{"formula": "rhombohedral ordered Ga₀.₈Al₀.₂P₀.₄As₀.₆", "sg": "R3m, No. 160", "case": "(0001) biaxial strain, ε = -3%", "xc": "HSE06 hybrid DFT", "unit-cell parameter a [angstrom]": 3.838, "c-axis length [angstrom]": 49.16, "crystallographic density Dx [g/cm³]": 4.707, "average nearest-neighbor distance ⟨dNN⟩ [angstrom]": 2.372, "minimum distance from P to its nearest neighbors [angstrom]": 2.354, "first-shell P bond distance (max.) [angstrom]": 2.367}
{"formula": "monoclinic Cd₂CoO₄", "sg": "P2₁/c, No. 14", "xc": "r²SCAN+U shifted to the HSE06 gap", "refractive index for 589 nm light polarised parallel to the b-axis": 2.97, "n(589 nm) at 42° from c": 2.98, "real part of the refractive index at 589 nm with the electric field 42° off the a axis": 3.12}
{"formula": "amorphous 59In₂O₃·22Ga₂O₃·19Al₂O₃", "xc": "r²SCAN+rVV10", "remark": "a learned potential made the glass", "average Al Born effective charge Z* [e]": 2.77, "average Ga Born effective charge Z* [e]": 2.91, "average In Born effective charge Z* [e]": 3.23, "average O Born effective charge Z* [e]": -2.04}
{"formula": "rock-salt SrS", "case": "cation–anion Schottky pair", "xc": "r2SCAN meta-GGA", "remark": "not checked against measurements", "formation energy E_f with isolated, fully charged constituents [eV]": 5.54}